First-principles data

With r²SCAN, we obtain for PdAg$_{3}$Zn$_{4}$ (space group Pmna) an energy above hull (E$_{hull}$) of 79 meV/atom, a cohesive energy (E$_{coh}$) of 2.45 eV atom⁻¹, a total DOS at the Fermi energy of 0.26 per eV per atom, an unenhanced Sommerfeld coefficient γ of 4.88 mJ/(mol K²) and a crystal density of 9.37 g/cc.